Simulation summary

Compound; Symmetry; Theory; Result
In2AlAs3; Cm; DFT (PBEsol); "conventional cell volume 261.2 Å³; number of formula units Z 2"
tetragonal NbRh₂Zn; I4/mmm; hybrid DFT (HSE06); "volume of the conventional unit cell (Z = 2) 115.6 Å³; volume per atom 14.45 Å³"
hexagonal IrPtB₂; P6̄m2; DFT (r2SCAN); "unit cell volume 45.08 Å³; number of formula units Z 1"
rutile GeO₂; -; MACE-MPA-0 (machine-learned potential); volume of the conventional unit cell (6 atoms) 58.37 Å³
tetragonal Cd₄Sb₂S; I4/mmm; DFT (r2SCAN); "unit cell volume 389.0 Å³; number of atoms in the cell 14"
orthorhombic Ga₂Se₃; Imm2; PET-OMAD-S (machine-learned potential); "cell volume 243.9 Å³; number of atoms in the cell 10"
orthorhombic NbF; Cmmm; DFT (r2SCAN); unit cell volume (Z = 8) 237.0 Å³
tetragonal CsRbK₂Ca₄Bi₄; I4mm; DFT (PBEsol); "volume of the unit cell 992.4 Å³; number of formula units Z 2"